Calculated properties

Task: estimate the HSE06+SOC result for C14H24N2NiO15P4 [C2/c].
Answer: magnetic moment per atom 0.03 μB/atom

Task: estimate the r2SCAN+rVV10 result for RaHfTe3 [Pnma].
Answer: magnetic moment per atom 0.00 μB/atom

Task: estimate the DFT (LDA) result for MnHgSSe [P3m1] (remark: not the ground state).
Answer: magnetic moment per atom 1.23 μB/atom

Q: What does DFT (r2SCAN) give for Zr3N2 [C2/m]?
A: The magnetic moment per atom is 0.00 μB/atom.

Task: estimate the vdW-DF result for Sn3Mn3Se2Te4 [P3m1].
Answer: magnetic moment per atom 1.17 μB/atom

Task: estimate the DFT (r2SCAN) result for Al3PtMg3Ge2 [P-62m].
Answer: magnetic moment per atom 0.00 μB/atom

Q: What does r2SCAN+U give for Fe3LaCa2O8 [Pmc21]?
A: The magnetic moment per atom is 0.00 μB/atom.

Q: What does DFT (r2SCAN) give for ZnCo8Zr3 [R3m]?
A: The magnetic moment per atom is 0.78 μB/atom.

Task: estimate the DFT (r2SCAN) result for monoclinic Co2NiSe4.
Answer: magnetic moment per atom 0.00 μB/atom

Q: What does DFT (PBEsol) give for Mn2OsSi [F-43m] (on the lattice of Mn2FeSi)?
A: The magnetic moment per atom is 0.50 μB/atom.

Task: estimate the DFT (r2SCAN) result for NiMgCa3 [C2/m].
Answer: magnetic moment per atom 0.00 μB/atom

Task: estimate the DFT (r2SCAN) result for Yb2BaSi3O10 [P21/m].
Answer: magnetic moment per atom 0.00 μB/atom